{"formula": "YPdSn3", "sg": "No. 65", "xc": "r²SCAN", "ε2^inter(3 eV)": 15, "ε2^inter(5 eV)": 7.7}
{"formula": "V6RhCu", "sg": "No. 200", "xc": "r²SCAN", "ε2^inter(0.5 eV)": 112, "ε2^inter(0.75 eV)": 75, "ε2^inter(1 eV)": 73, "ε2^inter(1.25 eV)": 62, "ε2^inter(1.5 eV)": 50, "ε2^inter(2 eV)": 35}
{"formula": "Nb2NiB3", "sg": "No. 69", "xc": "r²SCAN", "ε2^inter(0.5 eV)": 74, "ε2^inter(0.75 eV)": 49, "ε2^inter(1 eV)": 28, "ε2^inter(1.25 eV)": 27, "ε2^inter(1.5 eV)": 21, "ε2^inter(2 eV)": 20}
{"formula": "Th2Ru2Tl", "sg": "Cmmm", "xc": "r²SCAN", "ε2^inter(3 eV)": 19, "ε2^inter(5 eV)": 12}
{"formula": "Zn13Ga3", "sg": "Amm2", "xc": "r²SCAN", "ε2^inter(0.5 eV)": 65, "ε2^inter(0.75 eV)": 21, "ε2^inter(1 eV)": 10, "ε2^inter(1.25 eV)": 8.5, "ε2^inter(1.5 eV)": 14, "ε2^inter(2 eV)": 20}
{"formula": "PaTc2Al", "sg": "No. 123", "xc": "r²SCAN", "ε2^inter(3 eV)": 24, "ε2^inter(5 eV)": 15}
{"formula": "NaRuO2", "sg": "C2/m", "xc": "r²SCAN", "ε2^inter(0.5 eV)": 12, "ε2^inter(0.75 eV)": 14, "ε2^inter(1 eV)": 8.2, "ε2^inter(1.25 eV)": 5.6, "ε2^inter(1.5 eV)": 4.5, "ε2^inter(2 eV)": 0.27}
{"formula": "Cr2MnCo", "sg": "P4mm", "xc": "r²SCAN", "ε2^inter(0.5 eV)": 29, "ε2^inter(0.75 eV)": 26, "ε2^inter(1 eV)": 31, "ε2^inter(1.25 eV)": 27, "ε2^inter(1.5 eV)": 34, "ε2^inter(2 eV)": 29}
{"formula": "Sr2RhGa3", "sg": "No. 194", "xc": "r²SCAN", "ε2^inter(0.5 eV)": 54, "ε2^inter(0.75 eV)": 36, "ε2^inter(1 eV)": 28, "ε2^inter(1.25 eV)": 21, "ε2^inter(1.5 eV)": 20, "ε2^inter(2 eV)": 15}
{"formula": "Ru2ZrAl", "sg": "No. 123", "xc": "r²SCAN", "ε2^inter(3 eV)": 16, "ε2^inter(5 eV)": 14}
{"formula": "Sr2PtP2", "sg": "No. 12", "xc": "r²SCAN", "ε2^inter(0.5 eV)": 3.7, "ε2^inter(0.75 eV)": 7.1, "ε2^inter(1 eV)": 10, "ε2^inter(1.25 eV)": 8.4, "ε2^inter(1.5 eV)": 12, "ε2^inter(2 eV)": 8.8}
{"formula": "Nb4GeB", "sg": "No. 124", "xc": "r²SCAN", "ε2^inter(0.5 eV)": 53, "ε2^inter(0.75 eV)": 48, "ε2^inter(1 eV)": 41, "ε2^inter(1.25 eV)": 37, "ε2^inter(1.5 eV)": 34, "ε2^inter(2 eV)": 29}
{"formula": "Sc3Al2Ge4", "sg": "No. 12", "xc": "r²SCAN", "ε2^inter(3 eV)": 18, "ε2^inter(5 eV)": 11}
{"formula": "CuAg2In4", "sg": "No. 12", "xc": "r²SCAN", "ε2^inter(0.5 eV)": 106, "ε2^inter(0.75 eV)": 72, "ε2^inter(1 eV)": 50, "ε2^inter(1.25 eV)": 38, "ε2^inter(1.5 eV)": 32, "ε2^inter(2 eV)": 18}
{"formula": "Zn2Ga2Sn", "sg": "I4/mmm", "xc": "r²SCAN", "ε2^inter(0.5 eV)": 98, "ε2^inter(0.75 eV)": 81, "ε2^inter(1 eV)": 80, "ε2^inter(1.25 eV)": 67, "ε2^inter(1.5 eV)": 60, "ε2^inter(2 eV)": 30}
{"formula": "MgTiZnIn", "sg": "Pmmm", "xc": "r²SCAN", "ε2^inter(0.5 eV)": 33, "ε2^inter(0.75 eV)": 31, "ε2^inter(1 eV)": 29, "ε2^inter(1.25 eV)": 26, "ε2^inter(1.5 eV)": 24, "ε2^inter(2 eV)": 22}
{"formula": "La2NiAg", "sg": "No. 123", "xc": "r²SCAN", "ε2^inter(0.5 eV)": 35, "ε2^inter(0.75 eV)": 18, "ε2^inter(1 eV)": 17, "ε2^inter(1.25 eV)": 14, "ε2^inter(1.5 eV)": 18, "ε2^inter(2 eV)": 17}
{"formula": "Rh3Zn", "sg": "No. 12", "xc": "r²SCAN", "ε2^inter(3 eV)": 16, "ε2^inter(5 eV)": 5.5}
{"formula": "CaPdP", "sg": "No. 26", "xc": "r²SCAN", "ε2^inter(0.5 eV)": 0.68, "ε2^inter(0.75 eV)": 2.4, "ε2^inter(1 eV)": 9.3, "ε2^inter(1.25 eV)": 26, "ε2^inter(1.5 eV)": 22, "ε2^inter(2 eV)": 14}
{"formula": "Ti3Rh4Zn", "sg": "No. 123", "xc": "r²SCAN", "ε2^inter(0.5 eV)": 50, "ε2^inter(0.75 eV)": 32, "ε2^inter(1 eV)": 24, "ε2^inter(1.25 eV)": 24, "ε2^inter(1.5 eV)": 20, "ε2^inter(2 eV)": 18}
{"formula": "Zr2Ru3In", "sg": "No. 123", "xc": "r²SCAN", "ε2^inter(0.5 eV)": 23, "ε2^inter(0.75 eV)": 9.5, "ε2^inter(1 eV)": 12, "ε2^inter(1.25 eV)": 16, "ε2^inter(1.5 eV)": 18, "ε2^inter(2 eV)": 20}
{"formula": "Sc4Ir3Al16", "sg": "No. 123", "xc": "r²SCAN", "ε2^inter(0.5 eV)": 35, "ε2^inter(0.75 eV)": 29, "ε2^inter(1 eV)": 36, "ε2^inter(1.25 eV)": 33, "ε2^inter(1.5 eV)": 31, "ε2^inter(2 eV)": 24}
{"formula": "3R graphite (carbon)", "xc": "r²SCAN+rVV10", "ε2^inter(0.5 eV)": 19, "ε2^inter(0.75 eV)": 13, "ε2^inter(1 eV)": 9.8, "ε2^inter(1.25 eV)": 8.0, "ε2^inter(1.5 eV)": 6.9, "ε2^inter(2 eV)": 5.8}
{"formula": "KVS3", "sg": "No. 11", "xc": "r²SCAN+rVV10", "ε2^inter(3 eV)": 3.8, "ε2^inter(5 eV)": 4.1}
{"formula": "Li6MgPb2", "sg": "No. 164", "xc": "r²SCAN", "ε2^inter(3 eV)": 16, "ε2^inter(5 eV)": 4.0}
{"formula": "TaIrGa", "sg": "P-6m2", "xc": "r²SCAN", "ε2^inter(3 eV)": 22, "ε2^inter(5 eV)": 13}
{"formula": "SrNiSn4", "sg": "Cmcm", "xc": "r²SCAN", "ε2^inter(3 eV)": 12, "ε2^inter(5 eV)": 6.0}
{"formula": "La3Pd3In2Sn", "sg": "Amm2", "xc": "r²SCAN", "ε2^inter(0.5 eV)": 39, "ε2^inter(0.75 eV)": 29, "ε2^inter(1 eV)": 27, "ε2^inter(1.25 eV)": 30, "ε2^inter(1.5 eV)": 30, "ε2^inter(2 eV)": 19}
{"formula": "Nb2Fe3Ni", "sg": "No. 194", "xc": "r²SCAN", "ε2^inter(3 eV)": 17, "ε2^inter(5 eV)": 10}
{"formula": "ErRh2B2C", "sg": "No. 139", "xc": "r²SCAN", "ε2^inter(3 eV)": 15, "ε2^inter(5 eV)": 6.8}
{"formula": "MgPd2Zn2Ga2", "sg": "No. 166", "xc": "r²SCAN", "ε2^inter(0.5 eV)": 25, "ε2^inter(0.75 eV)": 18, "ε2^inter(1 eV)": 19, "ε2^inter(1.25 eV)": 21, "ε2^inter(1.5 eV)": 22, "ε2^inter(2 eV)": 21}
{"formula": "Ba2Zn3Sn", "sg": "No. 69", "xc": "r²SCAN", "ε2^inter(3 eV)": 8.9, "ε2^inter(5 eV)": 5.2}